Computed values

[r²SCAN] SrPtSnSi₂ in I4mm: DOS(E_F) (with SOC) = 0.31 per eV per atom
[r²SCAN] MgNiSn₃ in C2/m: DOS(E_F) (with SOC) = 0.38 per eV per atom
[r²SCAN] Sc₆AlSn in P4/mmm: DOS(E_F) (with SOC) = 0.81 per eV per atom
[r²SCAN] PuRu2Si2 in I4/mmm: DOS(E_F) (with SOC) = 0.66 per eV per atom
[r2SCAN+rVV10] Tl₆TaCl₁₂ in R3̄: DOS(E_F) (with SOC) = 0.59 per eV per atom
[r2SCAN+rVV10] Eu₃US₆ in R3̄: DOS(E_F) (with SOC) = 1.50 per eV per atom
[r²SCAN] Ba₈Ag₂AuN in P2/m: DOS(E_F) (with SOC) = 0.76 per eV per atom
[r²SCAN] Ta₂RuPt in I4/mmm: DOS(E_F) (with SOC) = 0.62 per eV per atom, SOC-corrected cohesive energy = 7.09 eV/atom